Simulation summary

CCoLi3O7P in P21/m, monoclinic; r²SCAN+U; formation enthalpy: -2.17 eV/atom
Al4AuPt3Y2 in P-4m2, tetragonal; r²SCAN; ε″ (interband, 0.5 eV): 101; ε″ (interband, 0.75 eV): 47; ε″ (interband, 1 eV): 32; ε″ (interband, 1.25 eV): 19; ε″ (interband, 1.5 eV): 18; ε″ (interband, 2 eV): 13
BiBrMnSe2 in Pnma, orthorhombic; r²SCAN+rVV10; effective mass of electrons: 0.41 m_e
Zr6PdIn in I4/mmm; r²SCAN; formation enthalpy: -0.25 eV/atom